Computed values

When Ba3SrSb2O9 (space group P-3m1, trigonal) is calculated with r2SCAN meta-GGA, the energy above hull is 24 meV/atom, the cohesive energy is 5.09 eV/atom, the density is 6.41 g/cm³ and the formation energy with spin-orbit coupling is -2.511 eV/atom.